Computed values

* ScPb3S4 (Pm-3m): PET-OMAD-S (machine-learned potential) (remark: doubtful: the cell and its end members may not have kept one structure) ΔE_mix vs. Fm-3m ScS and Fm-3m PbS 163.9 meV per atom